1. Mg4HfSnO8 (F-43m, cubic), neutral Li_i defect, 28-site supercell: PBEsol (remark: doubtful) net spin moment of the cell 0.109 μB, largest spin moment on one atom 0.015 μB
2. Fe13Ga3 (Pm-3m), (110) surface: r2SCAN adsorption energy of whole N2 in r2SCAN -1.03 eV
3. Cmcm LaRh(001) on F-43m ErAuSn(110), fit 2: r²SCAN+rVV10 (remark: this method failed a lab check: work of separation) work of separation 2.23 J/m²
4. NiIrTeO6 (P-31c), at 300 K: r²SCAN+U frequency below which heat is carried in 100 nm grains (50%) 88 cm-1, frequency below which heat is carried in 100 nm grains (90%) 235 cm-1